Computed values

RbAgS in No. 194 / PBEsol+D3(BJ) / volume of the unit cell 149.5 Å³ / number of atoms in the cell 6
SrLa2SnO6 in R3 / MACE-MPA-0 (machine-learned potential) / volume of the unit cell (hexagonal axes, Z = 3) 488.8 Å³ / volume per atom 16.29 Å³
Hf7TiO16 in No. 1 / r²SCAN+rVV10 / volume of the unit cell 260.6 Å³ / number of atoms in the cell 24 / volume per atom 10.86 Å³
La5Si3 in No. 140 / vdW-DF2 / volume of the unit cell 973.4 Å³ / number of atoms in the cell 32 / volume per atom 30.42 Å³